DFT results

| formula | space group | theory | bulk elastic modulus [GPa] |
|---|---|---|---|
| YAg2Sn2 | I4/mmm | r²SCAN | 76 |
| LiLa3SiS7 | P6_3, No. 173 | r2SCAN+rVV10 | 68 |
| WCuAl2 | P4/mmm | PET-OMAD-S (machine-learned potential) | 157 |
| YAu3Ga3 | P2_1/m, No. 11 | r²SCAN | 104 |
| SrNb8O14 | Pbam, No. 55 | r²SCAN | 190 |
| Tl3ScSe3 | P2_1/m, No. 11 | r2SCAN+rVV10 | 25 |
| Zr2Rh6C | Fm-3m, No. 225 | r²SCAN | 240 |
| Mn2Al3 | P4_132, No. 213 | r²SCAN | 85 |
| Ti2WRu3Si3 | Amm2, No. 38 | PET-OMat-S (machine-learned potential) | 212 |
| InGa3Al2P6 | Pmm2 | PET-OMAD-S (machine-learned potential) | 77 |
| IrPdGa2 | P4/mmm, No. 123 | r²SCAN | 191 |
| Ba3SrZr4O12 | I4/mmm | r2SCAN+rVV10 | 162 |
| LaRhPdAl2 | P4/nmm, No. 129 | r²SCAN | 111 |
| Cu2SiS3 | Imm2, No. 44 | r²SCAN | 89 |
| CdPbSb2 | I-42d, No. 122 | GGA-PBEsol | 39 |
| Li2BaSi | Pmmn | r²SCAN | 28 |
| Sc4Cu2AuGa | R-3m | r²SCAN | 99 |
| ZrSn2O6 | P4_2/mnm, No. 136 | r²SCAN | 209 |
| Pr3TaO7 | Cmcm, No. 63 | r²SCAN | 137 |
| Cr2VO6 | P4_2/mnm, No. 136 | r2SCAN+U | 236 |
| K3TiF6 | P-1, No. 2 | r2SCAN+U | 37 |
| ZrGaSi | Cmcm, No. 63 | r²SCAN | 119 |
| W8Fe | I4/mmm | r²SCAN | 296 |
| Sc2TiCo3 | Cmmm, No. 65 | r²SCAN | 119 |